Simulation summary

At the DFT (r2SCAN) level, the (110) facet of ordered In1.75Ga0.25O3 [C2/c, No. 15] (InO2-terminated, with Ga2O2 beneath and, on the other side, InO3-terminated, with 2 In beneath) shows a mean surface energy of 1.31 J/m², a filled surface states above valence top of 0.44 eV and a mean tensile surface stress averaged over directions of 1.4 N/m. At the r2SCAN with HSE06 band edges level, a vacant Sc site in Bi1 O4 Sc1 [Cmmm, No. 65] (in equilibrium with the phases into which the crystal would decompose) shows a formation energy with Fermi level at valence band top (charge +3) of 2.26 eV, a formation energy with Fermi level at valence band top (charge +2) of 3.05 eV, a formation energy with Fermi level at valence band top (charge +1) of 3.95 eV, a formation energy with Fermi level at valence band top (charge -1) of 6.91 eV, a formation energy with Fermi level at valence band top (charge -2) of 8.98 eV and a formation energy with Fermi level at valence band top (charge -3) of 9.71 eV. At the DFT (r2SCAN) level, Fe1 S5 Th2 [C2/c, No. 15] shows a mean Bader basin volume (Fe) of 11.1 Å³, a mean Bader basin volume (Th) of 19.8 Å³ and a mean Bader basin volume (S) of 24.5 Å³. According to DFT (r2SCAN), MgFeP [Pnma] has a field gradient Vzz (Mg) of -0.93 ×10²¹ V/m², a field gradient's asymmetry (Mg) of 0.37, a quadrupole coupling size (Mg) of 4.47 MHz, a highest NQR line (Mg) of 1.31 MHz, a field gradient Vzz (Fe) of -1.59 ×10²¹ V/m² and a field gradient's asymmetry (Fe) of 0.33. According to r2SCAN+rVV10 shifted to the HSE06 gap, Ba1 O8 Os2 [C2/m, No. 12] has a refractive index at 589 nm (at 30° from a) of 2.15, a refractive index at 589 nm (along b) of 2.19 and a refractive index at 589 nm (at 48° from c) of 2.32. At the DFT (r2SCAN) level, Sr5Sn3 [I4/mcm] shows a reflectance (450 nm) of 52 %, a reflectance (550 nm) of 52 %, a reflectance (633 nm) of 50 % and a reflectance (650 nm) of 48 %. According to DFT (PBEsol), O4 Sn1 Ti1 [I41/amd, No. 141] (remark: without LO-TO splitting) has a top optical phonon of 882 cm⁻¹. At the r2SCAN+rVV10 level, Cl5 Hg1 Pt1 [C2/c, No. 15] shows an interband ε2 (0.5 eV) of 0.25, an interband ε2 (0.75 eV) of 0.06, an interband ε2 (1 eV) of 0.04, an interband ε2 (1.25 eV) of 0.16, an interband ε2 (1.5 eV) of 0.35 and an interband ε2 (2 eV) of 0.73.